{"formula": "La3In4Ge (100) surface", "sg": "I4/mcm", "case": "terminated by La over 2 In", "xc": "DFT-r2SCAN", "average surface stress (f_xx + f_yy)/2 (positive in tension) [N/m]": 1.5}
{"formula": "Co3RhAs4", "sg": "Pm", "xc": "DFT-r2SCAN", "crystal density [g/cm3]": 8.734, "nearest-neighbor distance averaged over all atoms [Å]": 2.323, "lattice parameter a [Å]": 5.383, "unit cell dimension b [Å]": 3.482, "c-axis length [Å]": 5.878, "β (conventional cell) [degrees]": 90.26}
{"formula": "HfTe2(0001) grown on Li2Te(111)", "xc": "r2SCAN+rVV10", "remark": "this method failed a lab check: work of separation", "work of separation [J m⁻²]": 0.264}
{"formula": "Ti2Zn3", "sg": "I4/mmm", "xc": "DFT-r2SCAN", "resistivity × MFP, worst axis [×10⁻¹⁶ Ω m²]": 31.5}
{"formula": "CaEu(CN2)Br2", "sg": "Cm", "xc": "DFT-r2SCAN", "E_above_hull [meV per atom]": 14, "cohesive energy [eV atom⁻¹]": 5.01, "crystal density [g/cm3]": 4.37}
{"formula": "Ca2HfWO6", "sg": "P21/c", "xc": "r2SCAN+U", "E_above_hull [meV per atom]": 60, "crystal density [g/cm3]": 7.21}
{"formula": "Li3As", "sg": "P63/mmc", "xc": "DFT-r2SCAN", "square root of the c-axis mean-square displacement (MSD) of Li at 298 K [Å]": 0.157, "square root of the mean-square displacement (MSD) of Li along an axis normal to c at 298 K [Å]": 0.143, "square root of the c-axis mean-square displacement (MSD) of As at 298 K [Å]": 0.097, "square root of the mean-square displacement (MSD) of As along an axis normal to c at 298 K [Å]": 0.090}
{"formula": "CaYAgS3", "sg": "C2/m", "xc": "DFT-r2SCAN", "E_above_hull [meV per atom]": 45, "cohesive energy [eV atom⁻¹]": 4.81, "crystal density [g/cm3]": 4.17}
{"formula": "MnHg3Se4", "sg": "P-42m", "xc": "DFT-r2SCAN", "enthalpy of formation [eV atom⁻¹]": -0.42}
{"formula": "KIn3As2Te2", "sg": "P-4m2", "xc": "DFT-r2SCAN", "crystal density [g/cm3]": 4.609, "nearest-neighbor distance averaged over all atoms [Å]": 2.789, "lattice parameter a [Å]": 4.421, "c-axis length [Å]": 14.54, "average K-site bond length (4 nearest neighbors) [Å]": 3.397}
{"formula": "Heusler Ru2VGa", "xc": "HSE06 with spin–orbit coupling", "Seebeck coefficient α at room temperature without doping [μV/K]": -31, "Seebeck coefficient α at 600 K without doping [μV/K]": -7, "Seebeck coefficient α at 900 K without doping [μV/K]": 15}
{"formula": "ScSnSe3", "sg": "Cmc21", "xc": "HSE06 with spin–orbit coupling", "intrinsic S_aa(300 K) [μV/K]": 2, "intrinsic S_aa(600 K) [μV/K]": 4, "intrinsic S_aa(900 K) [μV/K]": 5, "Seebeck coefficient S_b of the undoped material at room temperature [μV/K]": 3, "Seebeck coefficient S_b of the undoped material at 600 K [μV/K]": 8, "Seebeck coefficient S_b of the undoped material at 900 K [μV/K]": 15}